Simulation summary

According to DFT (r2SCAN), the tantalum sulfide TaS2 (space group Pa-3) has a conventional cell volume (12 atoms) of 222.6 Å³. According to DFT-PBE, intermetallic Zr4Mo5Fe3 (space group C2/m) has a unit cell volume of 405.2 Å³, a number of formula units Z of 2 and a volume per atom of 16.88 Å³. At the MACE-MPA-0 (machine-learned potential) level, In6PAs5 (space group P3m1) shows a cell volume of 350.2 Å³, a number of formula units Z of 1 and a volume per atom of 29.18 Å³. At the DFT (r2SCAN) level, intermetallic Ag3CuIn8 (space group C222) shows a unit cell volume of 520.4 Å³ and a number of formula units Z of 2. At the EAM (force field) level, intermetallic Ti3Mg2 (space group R-3m) shows a conventional cell volume (hexagonal axes, 15 atoms) of 290.8 Å³ and a volume per atom of 19.38 Å³. According to DFT (r2SCAN), the scandium iron aluminum carbide Sc2FeAlC (space group P4/mmm) has a cell volume of 75.17 Å³ and a number of formula units Z of 1. According to DFT (r2SCAN), the silver lithium zinc telluride AgLiZnTe2 (space group P3m1) has a unit cell volume of 124.3 Å³ and a number of formula units Z of 1. At the DFT (r2SCAN) level, Na2Pd(SeO4)2 (space group P-1) shows a volume of the conventional unit cell (Z = 1) of 193.8 Å³.